Experimentally, Mg3Sb2 (P-3m1) has a band gap of 0.8 eV.
Task: estimate the LAK result for Mg3Sb2 (space group #164).
Answer: computed band-gap energy 0.5 eV

Q: What does HSE give for Li4LuTaO6 (space group #44)?
A: The average volume per atom is 11 Å³ per atom.

In the lab, unstrained BeTe (zinc blende, F-43m) shows a smallest direct gap of 4.1 eV (300 K, optical reflection).
Q: What does PBE+SOC give for BeTe (space group #216) (+1% uniaxial strain along [111])?
A: The computed minimum direct energy gap is 3.177 eV.

Measurements on CaGa2Se4 (BaIn2Se4 type, Fddd) find a density of 4.68 g/cm³ (directly measured density).
Q: What does r2SCAN+rVV10 give for CaGa2Se4 (space group #82)?
A: The crystallographic density Dx is 4.54 g cm⁻³, the decomposition energy (negative if stable) is 53 meV/atom and the cohesive energy Ec is 3.85 eV/atom.

Q: What does r²SCAN give for BaMgSiO4 (space group #173)?
A: The crystallographic density Dx is 3.98 g cm⁻³, the decomposition energy (negative if stable) is 26 meV/atom and the cohesive energy Ec is 5.98 eV/atom.

Task: estimate the r²SCAN result for La2AuN2Br (space group #65).
Answer: ΔHf -1.2 eV/atom

Experiment gives ZnSe (F-43m) at ambient pressure a band gap of 2.67 eV (300 K, direct).
Task: estimate the HSE06@PBE result for cubic ZnSe (at 0.5 GPa).
Answer: computed band-gap energy 2.4 eV

Task: estimate the r2SCAN+rVV10, from the optical spectrum result for SrAs (space group #166) (wavelength: 633, thickness: 10).
Answer: plasma frequency of the Drude term 1.13 eV

Q: What does r2SCAN+rVV10 give for Ra5SrO(O2)5 (space group #123)?
A: The computed band-gap energy is 2.7 eV.

In experiments on CuBr (F-43m), the band gap is 2.94 eV (cubic, 293 K).
Task: estimate the B3LYP result for gamma-CuBr (space group F-43m).
Answer: computed minimum direct energy gap 1.876 eV

Q: What does r²SCAN give for ScRh3B (space group #25)?
A: The crystallographic density Dx is 8.79 g cm⁻³, the decomposition energy (negative if stable) is 47 meV/atom, the cohesive energy Ec is 6.06 eV/atom and the DOS at the Fermi level is 0.62 per eV per atom.

Task: estimate the HSE result for RhSbS (space group #198).
Answer: computed band-gap energy 1.5 eV

Task: estimate the r²SCAN result for CsRbTc2Cl6 (space group #225).
Answer: crystallographic density Dx 3.64 g cm⁻³, decomposition energy (negative if stable) 244 meV/atom and cohesive energy Ec 3.47 eV/atom

Q: What does HSEsol give for Na2CdSiS4 (space group #82)?
A: The total magnetic moment per atom is 0.0 μ_B/atom.

Q: What does r²SCAN give for Mg2AuAl3 (space group #63)?
A: The crystallographic density Dx is 5.07 g cm⁻³, the decomposition energy (negative if stable) is 54 meV/atom, the cohesive energy Ec is 3.16 eV/atom and the DOS at the Fermi level is 0.36 per eV per atom.

Q: What does GGA-PBEsol give for ordered Cd0.5Zn0.5S (space group #115)?
A: The crystallographic density Dx is 4.606 g cm⁻³, the average nearest-neighbor distance is 2.380 Å, the cell length a is 3.928 Å, the lattice parameter c is 5.654 Å and the ⟨d⟩ from the S site to its 4 NNs is 2.423 Å.